SrCaS2 (space group R-3m) by AM05 -> elastic Debye temperature 383.3 K
SrMg2H6 (space group No. 123) by PBEsol -> elastic Debye temperature 482.0 K
Co3Si3Ge (space group Cm) by SevenNet-0 (machine-learned potential) -> elastic Debye temperature 388.5 K
Hf2MoRu (space group P4/mmm) by PBEsol -> elastic Debye temperature 322.3 K
Ti2P2TeSe (space group No. 44) by PBEsol -> elastic Debye temperature 501.3 K
AgZn2AlTe4 (space group No. 121) by r²SCAN -> elastic Debye temperature 212.7 K
Ag4IClBr2 (space group No. 82) by r²SCAN -> elastic Debye temperature 78.83 K
Au2InSn (space group No. 166) by MACE-MPA-0 (machine-learned potential) (remark: doubtful: it relaxed to a cell whose proportions differ from the given one's by over 8%) -> elastic Debye temperature 105.7 K
BaNiGe2 (space group No. 63), same cell size and shape as CaNiGe2 by PBEsol -> elastic Debye temperature 339.4 K
KHCl2 (space group No. 140) by LDA -> elastic Debye temperature 278.2 K
CaPb2Br2Cl4 (space group No. 8) by vdW-DF-C09 -> elastic Debye temperature 152.6 K
Pt4Cu5Ge (space group P-1) by PBEsol -> elastic Debye temperature 298.5 K